First-principles data

With r²SCAN, we obtain for SrIn7 (No. 225) a CIELAB lightness L* of 94, a CIELAB a* (+ red, − green) of 0.00, a CIELAB yellow-blue coordinate b* of 1 and a C* (CIELAB color) of 1.
Calculations on Sr3Y3MgTe8 (R-3m) with r2SCAN+rVV10 yield a CIELAB lightness L* of 55, a CIELAB a* (+ red, − green) of 1, a CIELAB yellow-blue coordinate b* of -11 and a C* (CIELAB color) of 11.
With r²SCAN, we obtain for La2Pd4Zn3Al (No. 115) a CIELAB lightness L* of 81, a CIELAB a* (+ red, − green) of -1, a CIELAB yellow-blue coordinate b* of 9 and a C* (CIELAB color) of 9.
With r²SCAN, we obtain for CrAlSi (No. 43) a CIELAB lightness L* of 71, a CIELAB a* (+ red, − green) of 2, a CIELAB yellow-blue coordinate b* of 1 and a C* (CIELAB color) of 2.
With r²SCAN, we obtain for Mg8Sn (I4/mmm) a CIELAB lightness L* of 94, a CIELAB a* (+ red, − green) of 0.00, a CIELAB yellow-blue coordinate b* of -1 and a C* (CIELAB color) of 1.
With r²SCAN, we obtain for Y5RhPt2 (No. 55) a CIELAB lightness L* of 77, a CIELAB a* (+ red, − green) of -3, a CIELAB yellow-blue coordinate b* of 19 and a C* (CIELAB color) of 19.
Calculations on EuCuIn4 (No. 63) with r²SCAN yield a CIELAB lightness L* of 87, a CIELAB a* (+ red, − green) of 1, a CIELAB yellow-blue coordinate b* of 2 and a C* (CIELAB color) of 2.
With r²SCAN, we obtain for LaGa2 (P6/mmm) a CIELAB lightness L* of 72, a CIELAB a* (+ red, − green) of 2, a CIELAB yellow-blue coordinate b* of -4 and a C* (CIELAB color) of 4.